Calculated properties

SnSc6Ge2Te3 (C2/m); r2SCAN meta-GGA; mean Bader basin volume (Sc): 12.2 Å³; mean Bader basin volume (Sn): 37.0 Å³; mean Bader basin volume (Ge): 33.0 Å³; mean Bader basin volume (Te): 38.1 Å³
FeSr2F6 (P2_1/c); r2SCAN+U; mean Bader basin volume (Sr): 16.4 Å³; mean Bader basin volume (Fe): 9.1 Å³; mean Bader basin volume (F): 15.4 Å³
CdCu2Pr2 (C2/m); r2SCAN meta-GGA; mean Bader basin volume (Pr): 23.0 Å³; mean Bader basin volume (Cu): 19.9 Å³; mean Bader basin volume (Cd): 31.4 Å³
TiPt2Zn2Ga (Pmc21); r2SCAN meta-GGA; mean Bader basin volume (Ti): 10.1 Å³; mean Bader basin volume (Pt): 22.1 Å³; mean Bader basin volume (Zn): 12.6 Å³; mean Bader basin volume (Ga): 12.7 Å³